Computed values

r2SCAN+D3 run on TmPt3 (space group Pm-3m) (remark: 4f moments left out) finished: total magnetic moment = 0.00 μB/formula unit
DFT (PBEsol) run on trigonal Pd₃MgTe₆ (space group No. 162) finished: total magnetic moment = 0.00 μB/formula unit
r2SCAN meta-GGA run on tetragonal Ir₂ThB₂C (space group No. 139) finished: total magnetic moment = 0.00 μB/formula unit
r2SCAN+SOC run on cubic CoRuZrHf (space group No. 216) (remark: another spin order may be lower) finished: total magnetic moment = 1.08 μB/formula unit
r2SCAN meta-GGA run on trigonal AlNiSi₂ (space group No. 156) finished: total magnetic moment = 0.00 μB/formula unit
BEEF-vdW run on tetragonal Ni₅CoV₂ (space group No. 139) (remark: another spin order may be lower) finished: total magnetic moment = 1.15 μB/formula unit
r2SCAN meta-GGA run on orthorhombic MnMoAs₂ (space group No. 31) finished: total magnetic moment = 3.06 μB/formula unit
r2SCAN meta-GGA run on orthorhombic GaCuMg (space group No. 63) finished: total magnetic moment = 0.00 μB/formula unit
r2SCAN meta-GGA run on orthorhombic Al₃NiMgCa (space group No. 63) finished: total magnetic moment = 0.00 μB/formula unit
HSE06 hybrid DFT run on monoclinic Sn₂MgO₅ (space group No. 9) finished: total magnetic moment = 0.00 μB/formula unit
r2SCAN meta-GGA run on hexagonal GaNiCe (space group No. 189) finished: total magnetic moment = 0.00 μB/formula unit
r2SCAN+rVV10 run on tetragonal Al₂Ca₃O₆ (space group No. 139) finished: total magnetic moment = 0.00 μB/formula unit
r2SCAN meta-GGA run on tetragonal PtSmSi (space group No. 109) (remark: 4f moments left out) finished: total magnetic moment = 0.00 μB/formula unit
revTPSS run on Heusler FeCo₂Ge (space group No. 225) finished: total magnetic moment = 5.74 μB/formula unit
HSE06 hybrid DFT run on L10 PtCo (space group No. 123) finished: total magnetic moment = 2.55 μB/formula unit
r2SCAN meta-GGA run on AcTiO3 (space group I4/mcm) (remark: the magnetic order is undecided) finished: total magnetic moment = 0.00 μB/formula unit
revPBE run on orthorhombic NiFe₂Co (space group No. 65) (remark: another spin order may be lower) finished: total magnetic moment = 7.41 μB/formula unit
r2SCAN meta-GGA run on YTiN2 (space group P1) finished: total magnetic moment = 0.00 μB/formula unit
DFT (PBEsol) run on orthorhombic Fe₇MnB₄ (space group No. 35) (remark: doubtful; another spin order may be lower) finished: total magnetic moment = 11.79 μB/formula unit
r2SCAN+rVV10 run on KI (space group Fm-3m) finished: total magnetic moment = 0.00 μB/formula unit
r2SCAN meta-GGA run on cubic AlNi₂₄Fe₃Si₄ (space group No. 221) finished: total magnetic moment = 19.21 μB/formula unit
rev-vdW-DF2 run on orthorhombic MoI₂ (space group No. 64) finished: total magnetic moment = 0.00 μB/formula unit
r2SCAN+rVV10 run on monoclinic Pd₄CsSb₄ (space group No. 10) finished: total magnetic moment = 0.00 μB/formula unit
vdW-DF-cx run on monoclinic VGaAs₂I₂ (space group No. 8) (remark: another spin order may be lower) finished: total magnetic moment = 0.70 μB/formula unit
r2SCAN+U run on NaUVO5 (space group C2/c) finished: total magnetic moment = 2.0 μB/formula unit
r2SCAN meta-GGA run on orthorhombic MnCuPO₄ (space group No. 63) finished: total magnetic moment = 0.00 μB/formula unit
r2SCAN meta-GGA run on tetragonal Pd₂MgLi₃Si₂ (space group No. 115) finished: total magnetic moment = 0.00 μB/formula unit
rSCAN run on tetragonal PbFeGe (space group No. 132) (remark: another spin order may be lower) finished: total magnetic moment = 2.62 μB/formula unit
DFT-LDA run on TaV2S5Se (space group P3m1) finished: total magnetic moment = 0.29 μB/formula unit
r2SCAN+U run on tetragonal WO₂ (space group No. 136) finished: total magnetic moment = 2.00 μB/formula unit
r2SCAN+U run on monoclinic K₃PuB₂O₆ (space group No. 12) finished: total magnetic moment = 5.00 μB/formula unit
DFT (PBEsol) run on orthorhombic AlNi₂PrSi₂ (space group No. 65) (remark: 4f moments left out) finished: total magnetic moment = 0.00 μB/formula unit